Crystal  Space group  System  measured  Method  Result
Lu3TlC  Pm-3m  using the La3TlC cell parameters  -  WC  density of states N(E) averaged over approximately E_F ± 0.2 eV 0.163 states/eV per atom
A15 Fe  Pm-3n  +1.2% biaxial strain in the (001) plane  unstrained Fe (γ (fcc)): ordered moment = 0.7 μB (for Fe, precipitates in fcc copper, 1.5-4.6 K, neutron diffraction)  mTASK  density of states N(E) averaged over approximately E_F ± 0.2 eV 0.693 states/eV per atom; spin polarisation in the vicinity of the Fermi level -65.33 %; largest local magnetic moment (spin contribution) 2.945 μB